Simulation summary

With r2SCAN, we obtain for PdSe (No. 84) a unit cell volume of 320.8 Å³, a number of atoms in the cell of 16 and a volume per atom of 20.05 Å³. Calculations on Ga5Sn3 (No. 123) with PBEsol yield a conventional cell volume (8 atoms) of 168.4 Å³.